Simulation summary

According to a dielectric-dependent hybrid+SOC, the Y₀.₅Bi₀.₅ScO₃–KNbO₃ heterointerface on a (001) SrTiO₃ substrate has a valence-band edge of the first layer above that of the second layer of 1.066 eV, a theoretical E_g(first layer) of 4.160 eV and a theoretical E_g(second layer) of 2.983 eV.
According to DD-RSH-CAM, interstitial Bi (Biᵢ) in rhombohedral Bi₂Te₃ has a (+3/+1) charge transition level above the VBM of 0.65 eV and a (+3/+1) charge transition level below the CBM of 0.07 eV.